Fe3Sn (#139); DFT (r2SCAN); (ρλ)_max (worst transport axis) 11.5 ×10⁻¹⁶ Ω m²; current spin polarisation P 79 %
Ta4NiGa (P4/mcc); DFT (r2SCAN); (ρλ)_max (worst transport axis) 31.9 ×10⁻¹⁶ Ω m²
La2Si3Zn5 (#99); DFT (r2SCAN); (ρλ)_max (worst transport axis) 43.8 ×10⁻¹⁶ Ω m²
AlLaNi (#14); DFT (r2SCAN); (ρλ)_max (worst transport axis) 43.6 ×10⁻¹⁶ Ω m²
RuScSi (#189); DFT (r2SCAN); (ρλ)_max (worst transport axis) 189 ×10⁻¹⁶ Ω m²
Ge2Sc2Ta (#127); DFT (r2SCAN); (ρλ)_max (worst transport axis) 134 ×10⁻¹⁶ Ω m²
AlFe2Rh5 (#55); DFT (r2SCAN); (ρλ)_max (worst transport axis) 21.0 ×10⁻¹⁶ Ω m²; current spin polarisation P 27 %
GaS3Sn (#4); r²SCAN+rVV10; (ρλ)_max (worst transport axis) 448 ×10⁻¹⁶ Ω m²
PPd6 (#14); DFT (r2SCAN); (ρλ)_max (worst transport axis) 20.0 ×10⁻¹⁶ Ω m²
C2GeTa3 (#194); DFT (r2SCAN); (ρλ)_max (worst transport axis) 15.1 ×10⁻¹⁶ Ω m²
La2MgNi16 (#160); DFT (r2SCAN); (ρλ)_max (worst transport axis) 20.0 ×10⁻¹⁶ Ω m²; current spin polarisation P 63 %
SrPtBi (Pnma); r²SCAN+rVV10; (ρλ)_max (worst transport axis) 36.9 ×10⁻¹⁶ Ω m²
CoPd3Ge4 (Pm); DFT (r2SCAN); (ρλ)_max (worst transport axis) 35.0 ×10⁻¹⁶ Ω m²
Ca5Mg6Sc (#71); DFT (r2SCAN); (ρλ)_max (worst transport axis) 16.2 ×10⁻¹⁶ Ω m²
Ru2VY (#123); DFT (r2SCAN); (ρλ)_max (worst transport axis) 14.4 ×10⁻¹⁶ Ω m²; current spin polarisation P 2 %
S3Se2SnY6 (#12); DFT (r2SCAN); (ρλ)_max (worst transport axis) 40.8 ×10⁻¹⁶ Ω m²